| Formula | Space group | System | Method | Result |
|---|---|---|---|---|
| Be2Zn3Se4Te | R3m | -1% biaxial strain in the (11-20) plane | HSE06 | calculated E$_{g}$ 2.54 eV |
| Pb2H6Zn | P21/c | - | optB88-vdW | electron effective mass m* 0.38 mₑ |
| HgP$_{2}$ | Pna2$_{1}$, No. 33 | p-type carriers | HSE06 + SOC | (S²σ/τ)_max at T = 300 K subject to abs(S) ≥ 100 μV/K 17 ×10¹⁰ W/(m K² s) |
| Rh4Sb3Te5 | R3 | - | r2SCAN | g(E$_{F}$) 0.38 per eV per atom |